Calculated properties

With HSEsol, we obtain for SbSeI (Pnma) a unit cell volume of 375.2 Å³, a number of formula units Z of 4 and a volume per atom of 31.27 Å³.

With PBE, we obtain for HfOS (P213) a unit cell volume of 186.5 Å³ and a number of atoms in the cell of 12.

With PET-OMat-S+D3(BJ) (machine-learned potential), we obtain for Sc2GaAl2Sb5 (Cm) a cell volume of 622.2 Å³ and a number of atoms in the cell of 20.

Calculations on V5Mo2 (I4/mmm) with HSE03 yield a conventional cell volume of 191.9 Å³ and a number of atoms in the cell of 14.

With PBEsol, we obtain for ordered Ba0.5Ca0.5ZrO3 (Pm) a volume of the unit cell (10 atoms) of 144.1 Å³.

Calculations on Zn6Sb3As (R-3m) with PBEsol yield a unit cell volume (hexagonal axes) of 693.2 Å³ and a number of formula units Z of 3.

With PET-MAD-S 1.6 (machine-learned potential), we obtain for In6NSb2PAs2 (Cm) a volume of the unit cell of 655.2 Å³ and a number of atoms in the cell of 24.

Calculations on lutetium tantalate (P-4m2) with SevenNet-l3i5 (machine-learned potential) yield a unit cell volume (Z = 1) of 66.96 Å³.

Calculations on Sc6Sn2S (P-3m1) with SevenNet-0 (machine-learned potential) yield a unit-cell volume (9 atoms) of 198.9 Å³.

Calculations on ordered Ba2Si0.25Ge0.75O4 (Pm) with r²SCAN+rVV10 yield a cell volume V of 459.3 Å³, a number of atoms in the cell of 28 and a volume per atom of 16.40 Å³.

Calculations on HfTa3C4 (Pm-3m) with r²SCAN yield a conventional cell volume of 91.12 Å³ and a number of formula units Z of 1.

Calculations on Zr2W3Cr (R-3m) with r²SCAN yield a unit cell volume (hexagonal axes) of 317.6 Å³ and a number of formula units Z of 3.